Calculated properties

Ba2SiSe4 [Pnma, orthorhombic]; r²SCAN+rVV10; computed VBM–CBM gap: 2.63 eV
ZrPdZn2 [F-43m, cubic]; DFT-r2SCAN; ε_2 at 0.5 eV excluding the intraband (Drude) term: 6.2; ε_2 at 0.75 eV excluding the intraband (Drude) term: 37; ε_2 at 1 eV excluding the intraband (Drude) term: 41; ε_2 at 1.25 eV excluding the intraband (Drude) term: 33; ε_2 at 1.5 eV excluding the intraband (Drude) term: 28; ε_2 at 2 eV excluding the intraband (Drude) term: 14
HfZr2NiAg2Al3 [Amm2, orthorhombic]; DFT-r2SCAN; ε_2 at 0.5 eV excluding the intraband (Drude) term: 60; ε_2 at 0.75 eV excluding the intraband (Drude) term: 56; ε_2 at 1 eV excluding the intraband (Drude) term: 51; ε_2 at 1.25 eV excluding the intraband (Drude) term: 32; ε_2 at 1.5 eV excluding the intraband (Drude) term: 24; ε_2 at 2 eV excluding the intraband (Drude) term: 20
hexagonal BTO [P63/mmc, hexagonal], Ti self-interstitial (Ti(i)); r²SCAN with HSE06 band edges (remark: further charges may be stable; The perfect crystal gains by a distortion that a defect or a carrier set off in another calculation, so it is probably unstable at 0 K, and these numbers are for the undistorted form); number of singly occupied orbitals in the +4 charge state: 0.00; number of singly occupied orbitals in the +3 charge state: 1
amorphous Ge30Se36Te34; r²SCAN+rVV10 (remark: a learned potential made the glass; its conductivities tend to be high); amorphous limit of thermal conductivity (Cahill–Pohl) at 300 K: 0.25 W m-1 K-1; Cahill–Pohl κ_min in the high-temperature limit: 0.25 W m-1 K-1; longitudinal acoustic (LA) sound velocity v_LA: 2.20 km s⁻¹; S-wave velocity: 1.21 km s⁻¹
BaAgIn3 [I4mm, tetragonal]; DFT-r2SCAN; 5d-projected local density of states at the Fermi level per eV per barium atom: 0.46; 4d-projected local density of states at the Fermi level per eV per silver atom: 0.055; 5s-projected local density of states at the Fermi level per eV per indium atom: 0.068; 5p-projected local density of states at the Fermi level per eV per indium atom: 0.38
Si2C3 [Imma, orthorhombic]; HSE06+D3(BJ); computed VBM–CBM gap: 0.00 eV
Ag2ZnAlSe4 [I-4, tetragonal]; r²SCAN+rVV10; intraband plasma frequency: 2.03 eV; RMS Fermi velocity: 2.18 ×10⁵ m/s; ρ·λ: 29.1 ×10⁻¹⁶ Ω m²; lowest free-carrier plasma energy: 1.92 eV; largest intraband plasma frequency: 2.08 eV; resistivity scaling figure of merit ρλ for the best axis: 26.4 ×10⁻¹⁶ Ω m²
C2H8MgN2O4Se2 [P21/c, monoclinic], at 8 gigapascals; rVV10 (remark: doubtful); harmonic mean of the directional hole effective masses: 5.826 m_e
Na2PuZr2S6 [C2/m, monoclinic]; DFT-HSE06; computed VBM–CBM gap: 0.00 eV
MgCuZn2Se4 [I-42m]; PET-OMat-S (machine-learned potential); ΔE_f: -0.64 eV atom⁻¹
AgScS2 [I-42d]; rSCAN (remark: doubtful: it includes the strain energy of another functional's geometry); ΔE_f: -1.32 eV atom⁻¹
D022 TiAl3 [I4/mmm]; PET-OMat-S (machine-learned potential) (remark: without LO-TO splitting); maximum zone-center phonon frequency (no LO-TO splitting): 340 cm⁻¹
Pd4CuInP [P4/mmm, tetragonal]; DFT-r2SCAN (remark: metallic, and in good metals electrons carry most of the heat); Pugh ratio (K/G): 3.53; longitudinal wave speed c_L: 4.76 km s⁻¹; sound velocity v_T (shear mode): 2.16 km s⁻¹; mean sound velocity v_m: 2.44 km s⁻¹; Θ_D: 293 K; κ_L,min: 0.82 W m-1 K-1
SrMnPtO6 [P312]; DFT-r2SCAN; average frequency weighted by the Sr partial VDOS: 118 cm⁻¹; average frequency weighted by the Mn partial VDOS: 311 cm⁻¹; average frequency weighted by the Pt partial VDOS: 194 cm⁻¹; average frequency weighted by the O partial VDOS: 440 cm⁻¹
ZrSi2 [Cmcm], dilute W solute; DFT-r2SCAN (remark: it replaces Zr; with a chemical potential of -1.97 eV for the replaced atom); heat of solution with respect to the pure elemental solute: 0.95 eV